Calculated properties

* orthorhombic Cr6FeCo5 intermetallic (#71): SCAN+rVV10 (remark: doubtful: it includes the strain energy of another functional's geometry) E_f 0.22 eV per atom
* tetragonal CaPt2Ga2 intermetallic (#129): LDA (remark: doubtful: it includes the strain energy of another functional's geometry) E_f -0.88 eV per atom
* orthorhombic Nb2PdAu intermetallic (#65): r²SCAN E_f -0.23 eV per atom
* triclinic rubidium indium sulfide Rb4In2S5 (#2): r2SCAN+rVV10 E_f -1.24 eV per atom